Calculated properties

crystal, space group, method, colour CIELAB (L*), colour CIELAB (a*), colour CIELAB (b*), colour CIELAB (C*)
Sc2RhIrGa4, "Amm2, #38", r²SCAN, 76, 7, 3, 8